| compound | symmetry | experiment | method | remark | result |
|---|---|---|---|---|---|
| inverse spinel nickel ferrite | #74 | NiFe2O4 (Fd-3m): density 5.38 g/cm³ (theoretical (fully dense) density) | r2SCAN+U | - | distance to the convex hull 0.0 meV atom⁻¹; crystallographic density Dx 5.34 g cm⁻³ |
| Ca(N2H4)2(BH4)2 | C2/m | - | r2SCAN+rVV10 | - | distance to the convex hull 180 meV atom⁻¹; cohesive energy of the solid 3.40 eV/atom; crystallographic density Dx 1.24 g cm⁻³ |
| ScLaNa₂Te₄ | #10 | - | r2SCAN+rVV10 | - | distance to the convex hull 29 meV atom⁻¹; cohesive energy of the solid 4.09 eV/atom; crystallographic density Dx 4.89 g cm⁻³; ΔEf with SOC -1.491 eV/atom |
| thulium borate | #15 | - | r²SCAN | 4f levels left out | distance to the convex hull 0.0 meV atom⁻¹; crystallographic density Dx 7.25 g cm⁻³ |
| FeYKCl₆ | #5 | - | r2SCAN+U+rVV10 | - | distance to the convex hull 27 meV atom⁻¹; crystallographic density Dx 2.58 g cm⁻³ |
| Rb3Li2VF8 | P-3m1 | - | r2SCAN+U | - | distance to the convex hull 53 meV atom⁻¹; crystallographic density Dx 3.56 g cm⁻³ |
| rubidium aluminum molybdate | #164 | - | r²SCAN | - | distance to the convex hull 0.0 meV atom⁻¹; cohesive energy of the solid 5.64 eV/atom; crystallographic density Dx 3.58 g cm⁻³ |
| GdKFr₂Br₆ | #225 | - | r2SCAN+rVV10 | - | distance to the convex hull 9 meV atom⁻¹; crystallographic density Dx 4.63 g cm⁻³; ΔEf with SOC -2.078 eV/atom |
| ErDy₂K₃O₆ | #12 | - | r²SCAN | 4f levels left out | distance to the convex hull 1 meV atom⁻¹; crystallographic density Dx 6.16 g cm⁻³ |
| Ag2PbNpCl8 | P-1 | - | r2SCAN+rVV10 | - | distance to the convex hull 47 meV atom⁻¹; cohesive energy of the solid 3.53 eV/atom; crystallographic density Dx 4.84 g cm⁻³; ΔEf with SOC -1.432 eV/atom |
| C₈H₇IO₄ | #43 | - | r2SCAN+rVV10 | - | distance to the convex hull 310 meV atom⁻¹; cohesive energy of the solid 4.85 eV/atom; crystallographic density Dx 2.17 g cm⁻³; ΔEf with SOC -0.301 eV/atom |
| CuTl₂LiTe₂ | #72 | - | r2SCAN+rVV10 | - | distance to the convex hull 50 meV atom⁻¹; cohesive energy of the solid 3.02 eV/atom; crystallographic density Dx 7.54 g cm⁻³; ΔEf with SOC -0.396 eV/atom |